Computed values

According to r2SCAN, CaSn2Se3 (P-3m1) has a unit-cell volume of 163.8 Å³ and a number of atoms in the cell of 6. At the r2SCAN level, CsNaAc2O4 (R3m) shows a unit-cell volume (hexagonal axes) of 507.1 Å³ and a number of formula units Z of 3. At the PBEsol level, In5GaP2Sb4 (Cm) shows a unit-cell volume of 726.2 Å³ and a number of atoms in the cell of 24. According to PET-OMat-S (machine-learned potential), Ti2W2C3 (I4/mmm, No. 139) has a unit-cell volume of 163.3 Å³, a number of atoms in the cell of 14 and a volume per atom of 11.66 Å³. According to MEAM (force field), β-Co has a unit-cell volume of 44.23 Å³, a number of atoms in the cell of 4 and a volume per atom of 11.06 Å³. At the HSE06 level, Sn2Ta3SbO12 (P1) shows a unit-cell volume of 233.2 Å³ and a number of formula units Z of 1. According to r2SCAN, MgPd12Bi3 (P4/mmm) has a unit-cell volume (16 atoms) of 267.4 Å³. At the PBEsol level, B2 ScAg (Pm-3m) shows a unit-cell volume of 38.69 Å³ and a number of formula units Z of 1. According to LDA, hexagonal TaB2 has a unit-cell volume (3 atoms) of 26.55 Å³ and a volume per atom of 8.850 Å³. According to r2SCAN, Co5Ge3 (C2/c, No. 15) has a unit-cell volume of 388.5 Å³ and a number of formula units Z of 4. At the PBEsol level, PbHfO3 (P6_3/mmc, No. 194) shows a unit-cell volume of 432.1 Å³ and a number of formula units Z of 6. According to r2SCAN+rVV10, Ge3AsP2 (C2/m, No. 12) has a unit-cell volume of 532.1 Å³ and a number of formula units Z of 4. According to PBEsol, HgZn3S3Se (P3m1, No. 156) has a unit-cell volume of 171.1 Å³ and a number of atoms in the cell of 8. At the r2SCAN+rVV10 level, Sr8PtGa2 (C2/m, No. 12) shows a unit-cell volume of 921.1 Å³, a number of atoms in the cell of 22 and a volume per atom of 41.87 Å³. According to r2SCAN, K2TeI4 (P4/mmm, No. 123) has a unit-cell volume of 320.8 Å³ and a number of atoms in the cell of 7. At the HSE06 level, CdZnSn2Sb4 (I-4, No. 82) shows a unit-cell volume of 532.3 Å³ and a number of atoms in the cell of 16. At the PBE level, zircon-type LuPO4 (I4_1/amd, No. 141) shows a unit-cell volume (Z = 4) of 285.7 Å³ and a volume per atom of 11.91 Å³. At the r2SCAN+U level, Ca4TiO5 (R-3m, No. 166) shows a unit-cell volume (hexagonal axes, 30 atoms) of 390.9 Å³ and a volume per atom of 13.03 Å³. At the r2SCAN level, RbTlO (R3m) shows a unit-cell volume (hexagonal axes) of 218.3 Å³, a number of atoms in the cell of 9 and a volume per atom of 24.26 Å³. According to HISS, In3Al2GaSb6 (C2/m, No. 12) has a unit-cell volume (24 atoms) of 609.2 Å³ and a volume per atom of 25.38 Å³. At the PET-OMat-S (machine-learned potential) level, Ti6Ga2P (P-62m, No. 189) shows a unit-cell volume (9 atoms) of 144.6 Å³. According to r2SCAN, SrMgPt2Al (I-4m2) has a unit-cell volume (10 atoms) of 205.4 Å³. According to PBE, V3SiB5 (Cmcm, No. 63) has a unit-cell volume (Z = 4) of 308.9 Å³. At the PBE level, ZrOsSi (Ima2, No. 46) shows a unit-cell volume of 578.2 Å³, a number of atoms in the cell of 36 and a volume per atom of 16.06 Å³.